Simulation summary

Q: What does r²SCAN+rVV10 give for ruthenium monosulfide (RuS) [P4/nmm]?
A: The absolute value of eQV_zz/h at the sulfur nucleus is 10.8 MHz and the frequency of the uppermost S NQR line is 5.39 MHz.

Task: estimate the r2SCAN result for K2CeTeO6 [Fm-3m].
Answer: EFG tensor eigenvalue V$_{zz}$ for K 0.00 ×10²¹ V/m², EFG tensor eigenvalue V$_{zz}$ for Ce 0.00 ×10²¹ V/m², EFG tensor eigenvalue V$_{zz}$ for Te 0.00 ×10²¹ V/m², EFG tensor eigenvalue V$_{zz}$ for O 11.0 ×10²¹ V/m², EFG asymmetry parameter η at the O site 0.00 and absolute value of eQV_zz/h at the oxygen nucleus 6.81 MHz